First-principles data

When ordered Mg0.5Zn0.5Se (Pna21) (absolute temperature 300 K) is calculated with r2SCAN+rVV10, the upper cut-off frequency enclosing 50% of the integrated spectral thermal conductivity κ(ω) is 40 1/cm and the upper cut-off frequency enclosing 90% of the integrated spectral thermal conductivity κ(ω) is 89 1/cm.